Simulation summary

DFT-r2SCAN run on Ba5Y2Al2ZrO13 (space group P6_3/mmc, #194) finished: unit cell volume (46 atoms) = 774.6 Å³, volume per atom = 16.84 Å³
DFT-PBE run on ZrVN2 (space group P-6m2) finished: unit cell volume = 41.39 Å³, number of atoms in the cell = 4